* RuCuAl2 (space group P63mc): r2SCAN meta-GGA unit cell volume (8 atoms) 114.7 Å³
* GeV7C7Sn (space group P3m1): DFT (PBEsol) unit cell volume 197.3 Å³, number of formula units Z 1
* Cu2ScO4 (space group C2/c): r2SCAN meta-GGA unit-cell volume (Z = 4) 276.4 Å³, volume per atom 9.870 Å³
* Al3Ga3P2As3Sb (space group Cm): GFN1-xTB (tight binding) cell volume V 553.3 Å³, number of atoms in the cell 24
* LaIrIn2 (space group Cmcm): SevenNet-l3i5 (machine-learned potential) volume of the unit cell 380.9 Å³, number of atoms in the cell 16
* Na2GaF5 (space group C2/m): HSE06 hybrid DFT cell volume 213.1 Å³, number of formula units Z 2
* TeSe (space group P3221): PBE+D3(BJ) cell volume (6 atoms) 167.4 Å³
* IrCuSn4 (space group I41/amd): r2SCAN meta-GGA conventional cell volume (Z = 4) 520.3 Å³